When a neutral Zn-on-Cu antisite (ZnCu) (next to 10 Cu and 2 Zn) in Cu<sub>7</sub>Zn (Fm-3m) (32-atom cell, Cu-rich) is calculated with DFT (PBEsol), the ΔE<sub>f</sub> is 0.1 eV.
When a neutral Zn vacancy (VZn) in Ti<sub>2</sub>ZnN MAX phase (Zn-rich) is calculated with r2SCAN meta-GGA, the ΔE<sub>f</sub> is 2.3 eV.
When a neutral Pt-on-Al antisite (PtAl) in Y<sub>2</sub>PtAl (P4/mmm) (32-atom cell, from the pure elements) is calculated with SCAN+rVV10 (remark: doubtful: it includes the strain energy of another functional's geometry), the ΔE<sub>f</sub> is -1.7 eV.
When a neutral Si vacancy (VSi) (site 3 of 5) in Ge<sub>4</sub>Si<sub>7</sub>C (R3) (24-atom cell, from the pure elements) is calculated with MACE-MPA-0 (machine-learned potential), the ΔE<sub>f</sub> is 1.8 eV.
When a neutral N vacancy (next to 6 Mo) in Ti2Mo6CN3 (C2) (36-atom cell, from the pure elements) is calculated with r2SCAN meta-GGA, the ΔE<sub>f</sub> is 1.7 eV.
When a neutral Cu vacancy (VCu) in Sr<sub>3</sub>FeCu<sub>2</sub>O<sub>9</sub> (P-3) (45-atom cell, from the pure elements) is calculated with DFT (PBEsol), the ΔE<sub>f</sub> is 3.6 eV.
When a neutral Zn-on-Cd antisite (ZnCd) in ZnCd<sub>3</sub>Se<sub>4</sub> (P-43m) (32-atom cell, from the pure elements) is calculated with MACE-MPA-0 (machine-learned potential), the ΔE<sub>f</sub> is -0.1 eV.
We ran PET-OMat-S (machine-learned potential) on a neutral Se vacancy (VSe) in spinel mercury chromium selenide (28-atom cell, from the pure elements) and found that its ΔE<sub>f</sub> is 1.7 eV.